Ta3MoGa2C2 in P3m1 / DFT (r2SCAN) / unit cell volume: 111.6 Å³ / number of formula units Z: 1
C12H14N2O4SZn in P-1, triclinic / r²SCAN+rVV10 / unit cell volume: 638.5 Å³ / number of formula units Z: 2 / volume per atom: 9.390 Å³